Computed values

Compound	Symmetry	Method	Result
KGdPo<sub>2</sub>	R-3m, no. 166	r2SCAN+rVV10	hole mass (in the ab plane) 0.38 m_e; hole mass (along c) 2.1 m_e
HgInUCl<sub>6</sub>	P-31c, no. 163	r2SCAN+rVV10	hole mass (in the ab plane) 9.8 m_e; hole mass (along c) 2.4 m_e
MgTiN2	R-3m	r2SCAN	hole mass (in the ab plane) 0.35 m_e; hole mass (along c) 2.2 m_e
Ba<sub>2</sub>AlH<sub>7</sub>	C2/c, no. 15	r2SCAN	hole mass (at 11° from c) 1.3 m_e; hole mass (along b) 1.4 m_e; hole mass (at 11° from the normal to the bc plane) 5.9 m_e
Mo<sub>3</sub>SeCl<sub>7</sub>	Cm, no. 8	r2SCAN+U+rVV10	hole mass (along b) 20 m_e; hole mass (at 3° from c) 39 m_e
PbSeO<sub>4</sub>	I4<sub>1</sub>/a, no. 88	r2SCAN	hole mass (in the ab plane) 1.2 m_e; hole mass (along c) 3.0 m_e
Na<sub>2</sub>MnGaS<sub>4</sub>	I-4, no. 82	r2SCAN	hole mass (in the ab plane) 1.8 m_e; hole mass (along c) 2.7 m_e
C<sub>2</sub>H<sub>10</sub>Cr<sub>2</sub>N<sub>2</sub>O<sub>7</sub>	C2/c, no. 15	r2SCAN+U+rVV10	hole mass (along c) 3.8 m_e; hole mass (normal to the bc plane) 30 m_e; hole mass (along b) 37 m_e
Li<sub>4</sub>MgN<sub>3</sub>H<sub>3</sub>	Imm2, no. 44	r2SCAN	hole mass (along a) 0.48 m_e; hole mass (along c) 1.4 m_e; hole mass (along b) 7.6 m_e
Na<sub>3</sub>Ca<sub>2</sub>AmO<sub>6</sub>	C2/m, no. 12	r2SCAN	hole mass (along b) 6.2 m_e; hole mass (at 8° from a) 10 m_e; hole mass (at 8° from the normal to the ab plane) 33 m_e
Li<sub>4</sub>FeCr<sub>3</sub>O<sub>8</sub>	C2/m, no. 12	r2SCAN+U	hole mass (at 16° from [10−1]) 6.5 m_e; hole mass (at 23° from [101]) 25 m_e; hole mass (along b) 29 m_e
RbSrZnBr<sub>5</sub>	C2/c, no. 15	r2SCAN+rVV10	hole mass (at 2° from [101]) 2.7 m_e; hole mass (at 3° from [10−1]) 5.6 m_e; hole mass (along b) 5.7 m_e
CaCuScTeS<sub>2</sub>	Cmcm, no. 63	r2SCAN	hole mass (along a) 0.18 m_e; hole mass (along c) 0.88 m_e; hole mass (along b) 9.4 m_e
CsB<sub>9</sub>H<sub>14</sub>	P-1, no. 2	r2SCAN	hole mass (at 8° from a) 4.8 m_e; hole mass (at 10° from [01−1]) 20 m_e
AuBrF<sub>6</sub>	P2<sub>1</sub>, no. 4	r2SCAN+rVV10	hole mass (at 2° from c) 3.7 m_e; hole mass (along b) 5.1 m_e; hole mass (at 2° from the normal to the bc plane) 10 m_e
Na<sub>3</sub>InCr<sub>2</sub>Se<sub>6</sub>	C2/m, no. 12	r2SCAN	hole mass (along b) 1.0 m_e; hole mass (at 6° from a) 1.2 m_e; hole mass (at 6° from the normal to the ab plane) 4.0 m_e
CdTcF<sub>6</sub>	R-3, no. 148	r2SCAN	hole mass (in the ab plane) 11 m_e; hole mass (along c) 6.6 m_e
RbSmP<sub>4</sub>O<sub>12</sub>	C2/c, no. 15	r2SCAN	hole mass (at 5° from c) 5.7 m_e; hole mass (at 5° from the normal to the bc plane) 25 m_e; hole mass (along b) 42 m_e
C<sub>13</sub>H<sub>20</sub>N<sub>2</sub>O	P-1, no. 2	r2SCAN+rVV10	hole mass (at 16° from [110]) 3.8 m_e; hole mass (at 7° from [1−10]) 7.0 m_e
Al<sub>4</sub>SnO<sub>7</sub>	Pmn2<sub>1</sub>, no. 31	r2SCAN	hole mass (along b) 2.1 m_e; hole mass (along c) 3.1 m_e; hole mass (along a) 10 m_e
Rb4Au2IBr	P2/m	r2SCAN+rVV10	hole mass (along b) 2.9 m_e; hole mass (at 15° from a) 7.2 m_e; hole mass (at 15° from the normal to the ab plane) 20 m_e
BaCoN	Pnma, no. 62	r2SCAN	hole mass (along b) 7.3 m_e; hole mass (along c) 11 m_e; hole mass (along a) 25 m_e
BaCaCdBi<sub>2</sub>	Cmc2<sub>1</sub>, no. 36	r2SCAN+rVV10	hole mass (along c) 0.10 m_e; hole mass (along a) 0.52 m_e; hole mass (along b) 0.62 m_e
Li<sub>5</sub>PuO<sub>6</sub>	C2/m, no. 12	r2SCAN	hole mass (along [10−1]) 0.98 m_e; hole mass (along b) 4.0 m_e; hole mass (along [101]) 5.0 m_e